DFT results

## trigonal PdRhTe2 (P-3m1, #164)
DFT-r2SCAN results
bulk modulus: 115 GPa

## rhombohedral magnesium nitride (R-3c, #167)
r²SCAN shifted to the HSE06 gap results
calculated onset above band gap: 0.06 eV
onset of direct absorption at 10 per μm: 3.34 eV
direct absorption at 589 nm: 0.00 per μm
efficiency of an ideal solar cell 0.5 μm thick by direct absorption: 14.3 %

## Au6InSb (I4/mmm)
WC results
Poisson's ratio (Hill average): 0.424
longitudinal speed of sound in a polycrystal: 3.260 km/s
transverse speed of sound in a polycrystal: 1.182 km/s
elastic Debye temperature: 150.1 K

## monoclinic P2Te2O9 (Cc, #9)
DFT-r2SCAN results
highest phonon frequency: 1140 cm-1
highest longitudinal phonon frequency at gamma: 1138 cm-1
mean phonon frequency: 458 cm-1
Debye temperature of the mean phonon frequency: 879 K
widest phonon gap: 158 cm-1
zero point energy: 85.2 meV/atom

## cubic ZnS(100)/orthorhombic Bi2TeO6(010) heterointerface
r²SCAN+rVV10 with HSE06 band edges results
valence offset (film less substrate): 1.72 eV
conduction offset (film less substrate): 2.15 eV

## monoclinic Sn4O(PO4)2 (P2_1/c, #14)
DFT-r2SCAN results
nearest neighbours (P–O): 1.52 Å
nearest neighbours (Sn–O): 2.08 Å

## orthorhombic BaAu2SnS4 (C222_1, #20)
r²SCAN+rVV10 results
mean phonon frequency (Ba): 73 cm-1
mean phonon frequency (Au): 77 cm-1
mean phonon frequency (Sn): 141 cm-1
mean phonon frequency (S): 248 cm-1

## Ca2Pd6Te (C2/m)
DFT-r2SCAN results
electrons per atom (filled shells, Pd 4d): 9.4
band centre from the Fermi level (filled shells, Pd 4d): -2.72 eV
electrons per atom (filled shells, Te 5s): 1.7
band centre from the Fermi level (filled shells, Te 5s): -12.89 eV
electrons per atom (filled shells, Te 5p): 4.2
band centre from the Fermi level (filled shells, Te 5p): -5.07 eV